{"compound": "orthorhombic tellurium (010) surface", "space_group": "P2_12_12_1, no. 19", "system": "d_slab = 4.2 Å", "method": "DFT (r2SCAN)", "surface electron affinity χ [eV]": 3.99, "lab value": "Te (P3121): surface electron affinity = 4.6 eV"}